Calculated properties

1. HgVC4N4S4 (space group I-4): r2SCAN net magnetic moment 0.07 μB/atom